r²SCAN gives SrSiTeO6 [P312, #149] a cell volume of 115.3 Å³ and a number of atoms in the cell of 9.